Computed values

rhombohedral Ge<sub>3</sub>Te<sub>4</sub> [#166], temperature: 300
functional: Boltzmann equation in PET-MAD, on a structure that the potential relaxed and DFT didn't
mean relative phonon linewidth at 300 K (BTE, machine-learning potential): 1.88 %
wave-like tunneling fraction of κ<sub>L</sub> at 300 K from the Boltzmann transport equation with a machine learning potential: 5.89 %
relative weight of the four-phonon channel in the scattering of phonons that carry heat, from MLIP-based Boltzmann transport at 300 K: 9.1 %
phonon mean free path at 50% cumulative lattice thermal conductivity at 300 K (BTE, machine-learning potential): 16.7 nm